Calculations on VTa5C6 (C2/m, monoclinic) with PET-MAD-S 1.6 (machine-learned potential) (remark: without LO-TO splitting) yield a highest phonon wavenumber at q = 0 (without LO–TO splitting) of 675 cm⁻¹.
Calculations on GaPSiSe (P3m1, trigonal) with rev-vdW-DF2 (remark: without LO-TO splitting) yield a highest phonon wavenumber at q = 0 (without LO–TO splitting) of 465 cm⁻¹.
With PET-OMat-S (machine-learned potential), we obtain for Cd3SnMgSe5 (R3m, rhombohedral) (remark: without LO-TO splitting) a highest phonon wavenumber at q = 0 (without LO–TO splitting) of 242 cm⁻¹.
With rigid-ion Morse (force field), we obtain for CaTiSiGeO7 (P1) (remark: without LO-TO splitting) a highest phonon wavenumber at q = 0 (without LO–TO splitting) of 930 cm⁻¹.
With DFT (r2SCAN), we obtain for CaAgTeF (P4/nmm, tetragonal) (remark: without LO-TO splitting) a highest phonon wavenumber at q = 0 (without LO–TO splitting) of 279 cm⁻¹.
With DFT-PBEsol, we obtain for AgHBr2 (I4/mcm, tetragonal) (remark: without LO-TO splitting) a highest phonon wavenumber at q = 0 (without LO–TO splitting) of 913 cm⁻¹.
Calculations on La2Zn2O5 (Pnma) with DFT (r2SCAN) (remark: without LO-TO splitting) yield a highest phonon wavenumber at q = 0 (without LO–TO splitting) of 613 cm⁻¹.
With DFT (r2SCAN), we obtain for NiAs-type PtSn (P6_3/mmc, hexagonal) (-0.75% biaxial strain in the (0001) plane) (remark: without LO-TO splitting) a highest phonon wavenumber at q = 0 (without LO–TO splitting) of 186 cm⁻¹.
Calculations on BaAg3Ge (I4mm, tetragonal) (on the lattice of BaAg3Pb) with DFT-PBEsol (remark: without LO-TO splitting) yield a highest phonon wavenumber at q = 0 (without LO–TO splitting) of 144 cm⁻¹.
Calculations on A15 V3Pt (Pm-3n, cubic) (+2.4% biaxial strain in the (001) plane) with MEAM (force field) (remark: without LO-TO splitting) yield a highest phonon wavenumber at q = 0 (without LO–TO splitting) of 261 cm⁻¹.
With r2SCAN+U, we obtain for FeSnWO6 (C2/c, monoclinic) (remark: without LO-TO splitting) a highest phonon wavenumber at q = 0 (without LO–TO splitting) of 836 cm⁻¹.
With DFT-PBEsol, we obtain for magnesium selenide (R3m, rhombohedral) (-0.8% uniaxial strain along [1-100]) (remark: without LO-TO splitting) a highest phonon wavenumber at q = 0 (without LO–TO splitting) of 309 cm⁻¹.